DFT results

Ca2LaGeS4Cl3 [Cmc21] / r²SCAN / net moment: 0.00 μB/formula unit